{"compound": "CuMgMn3Ti3O12", "space_group": "P1", "method": "r²SCAN", "unit-cell volume [Å³]": 206.0, "number of formula units Z": 1, "volume per atom [Å³]": 10.30}
{"compound": "Ta4WZrC6", "space_group": "P3m1", "method": "PET-OMAD-S (machine-learned potential)", "unit cell volume (12 atoms) [Å³]": 132.8}
{"compound": "SrIn2F6", "space_group": "C2/c", "method": "r²SCAN", "unit cell volume (36 atoms) [Å³]": 732.2}
{"compound": "Be3TaBO7", "space_group": "R3m", "method": "r²SCAN", "cell volume V (hexagonal axes, Z = 3) [Å³]": 326.5}